First-principles data

[r2SCAN meta-GGA] Sn₂OBrF [Cmme, orthorhombic], 119Sn nuclear gamma resonance (NGR) spectrum: isomer shift against CaSnO3 or SnO2 (Sn) = 3.88 mm/s, quadrupole splitting (Sn) = 1.63 mm/s, field gradient Vzz (Sn) = -18.4 ×10²¹ V/m², field gradient's asymmetry (Sn) = 0.64
[r2SCAN+rVV10] Fr₂SnAs₂S₆ [P3̄m1, trigonal], 119Sn nuclear gamma resonance (NGR) spectrum: isomer shift against CaSnO3 or SnO2 (Sn) = 1.26 mm/s, quadrupole splitting (Sn) = 0.13 mm/s, field gradient Vzz (Sn) = -1.52 ×10²¹ V/m², field gradient's asymmetry (Sn) = 0.00
[r2SCAN+rVV10] bismuth tin chloride BiSn₂Cl₇ [C2/c, monoclinic], 119Sn nuclear gamma resonance (NGR) spectrum: isomer shift against CaSnO3 or SnO2 (Sn) = 3.76 mm/s, quadrupole splitting (Sn) = 1.52 mm/s, field gradient Vzz (Sn) = -18.1 ×10²¹ V/m², field gradient's asymmetry (Sn) = 0.29
[r2SCAN meta-GGA] intermetallic MgPdAuSn [F4̄3m, cubic], 119Sn nuclear gamma resonance (NGR) spectrum: isomer shift against CaSnO3 or SnO2 (Sn) = 1.73 mm/s, quadrupole splitting (Sn) = 0.00 mm/s
[r2SCAN+rVV10] alpha-SnS [Pnma], 119Sn Mössbauer spectrum: isomer shift against CaSnO3 or SnO2 (Sn) = 3.32 mm/s, quadrupole splitting (Sn) = 1.02 mm/s, field gradient Vzz (Sn) = -12.1 ×10²¹ V/m², field gradient's asymmetry (Sn) = 0.32
[r2SCAN+rVV10] calcium tin chloride CaSnCl₆ [C2/m, monoclinic], 119Sn nuclear gamma resonance (NGR) spectrum: isomer shift against CaSnO3 or SnO2 (Sn) = 0.64 mm/s, quadrupole splitting (Sn) = -0.28 mm/s, field gradient Vzz (Sn) = 3.30 ×10²¹ V/m², field gradient's asymmetry (Sn) = 0.27
[r2SCAN meta-GGA] intermetallic YPd₄CuSn₂ [R3̄m, rhombohedral], 119Sn nuclear gamma resonance (NGR) spectrum: isomer shift against CaSnO3 or SnO2 (Sn) = 1.58 mm/s, quadrupole splitting (Sn) = -0.68 mm/s, field gradient Vzz (Sn) = 8.16 ×10²¹ V/m², field gradient's asymmetry (Sn) = 0.00
[r2SCAN meta-GGA] intermetallic Mg₂AlSn [P2₁/m, monoclinic], 119Sn nuclear gamma resonance (NGR) spectrum: isomer shift against CaSnO3 or SnO2 (Sn) = 2.01 mm/s, quadrupole splitting (Sn) = -0.49 mm/s, field gradient Vzz (Sn) = 5.28 ×10²¹ V/m², field gradient's asymmetry (Sn) = 0.85